Compound & Space group & Functional & Result \\
\hline
Pd3Au2In4 & C2/m & r2SCAN & Fermi-level DOS including spin-orbit effects 0.28 per eV per atom \\
monoclinic CoNiSb6 & C2/m, monoclinic & r2SCAN & Fermi-level DOS including spin-orbit effects 0.40 per eV per atom \\
orthorhombic Th2Zn2In & Cmmm, orthorhombic & r2SCAN & Fermi-level DOS including spin-orbit effects 0.65 per eV per atom \\
orthorhombic CsPaOsO6 & Imma, orthorhombic & r2SCAN & Fermi-level DOS including spin-orbit effects 0.40 per eV per atom \\
orthorhombic CeOsGeH2 & Cmcm, orthorhombic & r2SCAN & Fermi-level DOS including spin-orbit effects 0.49 per eV per atom \\
monoclinic SrCuPuS4 & P2_1/m, monoclinic & r2SCAN & Fermi-level DOS including spin-orbit effects 0.29 per eV per atom \\
orthorhombic YMg4Ir & Pmma, orthorhombic & r2SCAN & Fermi-level DOS including spin-orbit effects 0.53 per eV per atom; spin-orbit-corrected cohesive energy E_coh 3.19 eV/atom \\
trigonal Sc3HfZn8 & P3m1, trigonal & r2SCAN & Fermi-level DOS including spin-orbit effects 0.60 per eV per atom; spin-orbit-corrected cohesive energy E_coh 2.83 eV/atom \\
tetragonal Ca2Ag4Ga3Sn & P-4m2, tetragonal & r2SCAN & Fermi-level DOS including spin-orbit effects 0.43 per eV per atom \\
MnPt9Al2 & P4/mmm & r2SCAN & Fermi-level DOS including spin-orbit effects 0.78 per eV per atom; spin-orbit-corrected cohesive energy E_coh 5.35 eV/atom \\
tetragonal CuAg2Au & I4/mmm, tetragonal & r2SCAN & Fermi-level DOS including spin-orbit effects 0.27 per eV per atom \\
orthorhombic ScPtGaAl & Cmc2_1, orthorhombic & r2SCAN & Fermi-level DOS including spin-orbit effects 0.37 per eV per atom \\